DFT-PBEsol run on U2NiAgSn2 (P-6m2) finished: volume of the conventional unit cell = 118.6 Å³, number of atoms in the cell = 6
DFT-PBEsol run on RbSr2TaO5 (Immm) finished: conventional cell volume (Z = 2) = 285.0 Å³